Simulation summary

At the PBEsol0 level, trigonal ordered BeCd0.25Zn0.75S2 [P3m1] shows a calculated energy gap of 3.87 eV.

According to r2SCAN, tetragonal Tl2Si2O7 [P41212] has a calculated energy gap of 1.73 eV.

According to r²SCAN+rVV10, triclinic C12H11BrN2O2S [P-1] has an electric field gradient (EFG) Vzz at sulfur nuclei of 17.4 ×10²¹ V/m², an asymmetry parameter of the electric field gradient at S of 0.59, an abs(CQ) for S of 29.3 MHz, a highest nuclear quadrupole resonance frequency of sulfur of 15.5 MHz, an electric field gradient (EFG) Vzz at bromine nuclei of 6.03 ×10²¹ V/m² and an asymmetry parameter of the electric field gradient at Br of 0.43.

According to HSE06, Ba4CaF10 [I4/m] has a high-frequency dielectric constant of 2.20, an index of refraction (n) of 1.48, a birefringence magnitude of 0.001, a below-gap reflectance of 0.038 and an electronic dipole polarizability of 18.9 Å³ per formula unit.

At the r2SCAN level, monoclinic W3Al4Ge2 [C2] shows a D(EF) with spin-orbit interaction of 0.29 per eV per atom.

According to r²SCAN+U+rVV10, SrV2O5 [Pmmn] has an E_f of -2.80 eV atom⁻¹.

At the r²SCAN+rVV10 level, orthorhombic CsNa5Te3 [Cmcm] shows an E_f of -1.12 eV atom⁻¹.

At the PET-OMat-S (machine-learned potential) level, BaIrGa2 [R-3m] shows a minimum optical phonon frequency ω_min at the Γ point (imaginary modes negative) of 63.65 1/cm.

According to r²SCAN with spin–orbit coupling, p-type carriers in double perovskite Ba2InSbO6 has a Seebeck coefficient α for a doping density of 1e+18/cm³ at 900 K of 842 μV/K, a Seebeck coefficient α for a doping density of 1e+19/cm³ at 900 K of 644 μV/K, a Seebeck coefficient α for a doping density of 1e+20/cm³ at 900 K of 445 μV/K and a Seebeck coefficient α for a doping density of 1e+21/cm³ at 900 K of 247 μV/K.

According to r²SCAN+rVV10 shifted to the HSE06 gap, triclinic C24H26Cr [P-1] has a long-wavelength index of refraction of 1.87, a high-frequency dielectric constant of 3.51, an index of refraction at 589 nm of 1.95, a long-wavelength birefringence of 0.363, a birefringence at 589 nm of 0.668 and a photon energy at which the direct absorption coefficient reaches 1 μm⁻¹ of 2.07 eV.

According to r²SCAN+rVV10 and r²SCAN, orthorhombic MgCdSe2 [Pmc21] has a ν of the strongest IR band of 281 1/cm, a highest infrared intensity among the vibrational modes of 181 km/mol, an infrared intensity sum of 873 km/mol and a highest longitudinal-optic (LO) polar mode frequency of 325 1/cm.

According to r2SCAN, orthorhombic Zr3IrPd [Cmcm] has a bulk modulus B of 150 GPa.

According to r2SCAN, tetragonal MgZrCu [I4mm] has a CIELAB lightness L* of 73, a redness (a*) of 5, a CIE b* of -5 and a C* of 8.

According to r²SCAN+rVV10, orthorhombic BaGeSe2 [Pmc21] has a closest Ge–Se contact distance of 2.40 Å and a closest Ba–Se contact distance of 3.22 Å.

At the r2SCAN level, tetragonal BaCdPF [P4/nmm] shows a density of states effective mass for electrons of 0.39 mₑ, an effective conduction band density of states (300 K) of 6.2e+18 cm^-3, a ΔE to next CB of 0.50 eV, a mh* of 0.63 mₑ, a hole DOS effective mass of 2.9 mₑ and a 300 K effective density of valence-band states NV of 1.2e+20 cm^-3.

According to r2SCAN, orthorhombic HfTi4In [Cmmm] has an absorption cross section per particle volume (C_abs/V) for a small sphere immersed in water, 400 to 700 nm of 13 μm²/μm³ and an absorption cross section per particle volume (C_abs/V) for a small sphere immersed in water, 700 to 1350 nm of 4.1 μm²/μm³.